Calculated properties

Crystal  Space group  Case  Theory  Result
trigonal TiV2CN2  No. 156  in the TiW2CN2 lattice  DFT-PBEsol  computed band gap 0.0 eV
monoclinic cobalt dioxide  No. 12  -  hybrid DFT (HSE06)  maximum absolute local magnetic moment on Co (atomic-sphere integration) 1.03 μB
monoclinic Sc2W2C3  No. 12  -  DFT (r2SCAN)  imaginary part of the interband dielectric function at 3 eV 12; imaginary part of the interband dielectric function at 5 eV 9.0
tetragonal Zr2Zn  No. 140  -  DFT (r2SCAN)  400–700 nm absorption cross section per volume of a sphere in water in the small-particle limit 15 μm²/μm³; 700–1350 nm absorption cross section per volume of a sphere in water in the small-particle limit 3.8 μm²/μm³